Calculated properties

Calculations on trigonal Zn3MnS4 (space group P3m1, #156) with r2SCAN yield a cell volume per atom of 20.0 Å³/atom.
Calculations on Ba2Au2Al (space group C2/m) with r2SCAN yield a bulk modulus B_0 of 31 GPa.